{"formula": "beryllium telluride (100) [F-43m] deposited on gallium arsenide (100) [F-43m], lattice match 2", "xc": "r²SCAN+rVV10", "closest approach of atoms across the junction [angstrom]": 2.25}
{"formula": "scandium monosulfide (100) [Fm-3m] deposited on yttrium platinum antimonide (110) [F-43m]", "xc": "r²SCAN+rVV10", "d_min (film–substrate) [angstrom]": 2.64, "interfacial dipole [eV]": -1.04}
{"formula": "PtAl(100) [P213] deposited on zirconia(001) [P42/nmc]", "xc": "r²SCAN+rVV10", "d_min (film–substrate) [angstrom]": 1.80, "interfacial dipole [eV]": -0.126}
{"formula": "ruthenium aluminide (100) [Pm-3m] deposited on gallium phosphide (100) [F-43m], lattice match 2", "xc": "r²SCAN+rVV10", "d_min (film–substrate) [angstrom]": 2.27, "interfacial dipole [eV]": 0.265}